Calculated properties

| compound | symmetry | system | functional | remark | polaron self-trapping energy [eV] |
|---|---|---|---|---|---|
| Ga3O3(PO4) | R3m | self-trapped electron | DFT-r2SCAN | no self-trapped carrier was found | 0.00 |